- CaHfIr2 in P4/mmm: DFT-PBEsol magnetic moment 0.00 μB per formula unit
- Fe7Al in I4/mmm: WC magnetic moment 15.06 μB per formula unit
- Sc3CrO6 in R-3: r²SCANh (remark: in its own antiferromagnetic order) magnetic moment 0.00 μB per formula unit
- GaRhCl6 in Fdd2: DFT-r2SCAN magnetic moment 0.00 μB per formula unit
- AgCuNpCl6 in P-31c: r²SCAN+U+rVV10 magnetic moment 3.00 μB per formula unit
- FePd in Pm-3m: DFT-PBEsol (remark: not the ground state) magnetic moment 3.41 μB per formula unit
- In2ZrSe3 in P21/m: r²SCAN+rVV10 magnetic moment 0.00 μB per formula unit
- Ti5B2As in I4/mcm: DFT-r2SCAN magnetic moment 2.65 μB per formula unit
- Eu2NBr in P63/mmc: DFT-r2SCAN magnetic moment 14.0 μB per formula unit
- Rb2Zn3BeF12 in R-3m: DFT-r2SCAN magnetic moment 2.00 μB per formula unit
- ZrBe3 in Pmmn: DFT-r2SCAN magnetic moment 0.00 μB per formula unit
- V3Ge2Sn in P3m1: optB88-vdW (remark: doubtful; another spin order may be lower) magnetic moment 1.9 μB per formula unit